Simulation summary

r²SCAN gives tetragonal Ga2Pd9Mn [P4/mmm, No. 123] a magnitude of the Ga quadrupole coupling constant of 1.01 MHz and a Ga NQR frequency ν_NQR (highest line) of 0.503 MHz.
r2SCAN+rVV10 gives rhombohedral Pu3CrK3S8 [R-3m, No. 166] a magnitude of the Cr quadrupole coupling constant of 1.80 MHz and a Cr NQR frequency ν_NQR (highest line) of 0.901 MHz.
r²SCAN gives rhombohedral Al2BaLi2Ge2 [R-3m, No. 166] a magnitude of the Ba quadrupole coupling constant of 12.3 MHz, a Ba NQR frequency ν_NQR (highest line) of 6.17 MHz, a main component Vzz of the EFG tensor at Al of -0.34 ×10²¹ V/m², an EFG asymmetry (Al) of 0.00, a magnitude of the Al quadrupole coupling constant of 1.21 MHz and an Al NQR frequency ν_NQR (highest line) of 0.363 MHz.
r²SCAN gives rhombohedral lanthanum indium oxide [R-3c, No. 167] a magnitude of the In quadrupole coupling constant of 57.3 MHz, an In NQR frequency ν_NQR (highest line) of 9.55 MHz, a main component Vzz of the EFG tensor at O of 4.58 ×10²¹ V/m², an EFG asymmetry (O) of 0.39, a magnitude of the O quadrupole coupling constant of 2.83 MHz and an O NQR frequency ν_NQR (highest line) of 0.827 MHz.
r2SCAN+U gives tetragonal Ni2MgO4 [I41/amd, No. 141] a magnitude of the Ni quadrupole coupling constant of 18.8 MHz, a Ni NQR frequency ν_NQR (highest line) of 9.54 MHz, a main component Vzz of the EFG tensor at O of -6.12 ×10²¹ V/m², an EFG asymmetry (O) of 0.24, a magnitude of the O quadrupole coupling constant of 3.79 MHz and an O NQR frequency ν_NQR (highest line) of 1.12 MHz.
r²SCAN gives MgIrPdGa [Pmmm] a magnitude of the Pd quadrupole coupling constant of 72.1 MHz, a Pd NQR frequency ν_NQR (highest line) of 20.3 MHz, a main component Vzz of the EFG tensor at Ga of -6.28 ×10²¹ V/m², an EFG asymmetry (Ga) of 0.33, a magnitude of the Ga quadrupole coupling constant of 26.0 MHz and a Ga NQR frequency ν_NQR (highest line) of 13.2 MHz.
r²SCAN predicts that tetragonal AlCuBaGe2 [I-4m2, No. 119] has a magnitude of the Cu quadrupole coupling constant of 7.01 MHz, a Cu NQR frequency ν_NQR (highest line) of 3.50 MHz, a main component Vzz of the EFG tensor at Al of -1.09 ×10²¹ V/m², an EFG asymmetry (Al) of 0.00, a magnitude of the Al quadrupole coupling constant of 3.86 MHz and an Al NQR frequency ν_NQR (highest line) of 1.16 MHz.
r²SCAN predicts that Ba2Ag3Zn4Ga [P-4m2] has a magnitude of the Ga quadrupole coupling constant of 13.1 MHz and a Ga NQR frequency ν_NQR (highest line) of 6.53 MHz.